| Crystal | Symmetry | System | lab value | Method | Result |
|---|---|---|---|---|---|
| CuMnCl4 | P21/c | - | - | r²SCAN+rVV10 | largest local moment 4.30 μB; Js 0.00 T; E(lowest non-FM order) − E(FM) -57.4 meV per magnetic atom |
| CdCl2 | R-3m, rhombohedral | 2D sheet, N = 2 layers | - | PBE+D3(BJ) | cleavage energy Ecl 0.20 J/m² |
| wurtzite GaN | P63mc, hexagonal | -0.75% (0001) biaxial strain | GaN (P63mc): thermal conductivity 2 W/(cm K) (single crystal, 1e+18 carriers per cm³, in the basal plane, 298 K, n-type, laser flash); unstrained GaN (P63mc): thermal conductivity 200 W/(m K) (along c); unstrained GaN (wurtzite, P63mc): thermal conductivity 2.2 W/(cm K) (300 K) | PBEsol | wavenumber of the lowest-lying optical phonon at the Brillouin zone centre (negative if imaginary) 136.1 cm-1; average κL at 300 K 233.9 W/(m K); lattice thermal conductivity perpendicular to the c axis at 300 K 234.9 W/(m K); c-axis κ_lat at 300 K 231.9 W/(m K); directionally averaged lattice thermal conductivity at 300 K without isotope scattering 313.7 W/(m K) |
| Au2Gd | Fddd, orthorhombic | - | - | r²SCAN | largest local moment 7.10 μB; Js 0.00 T; absolute value of the spin polarization at EF 0.0 %; E(lowest non-FM order) − E(FM) -4 meV per magnetic atom |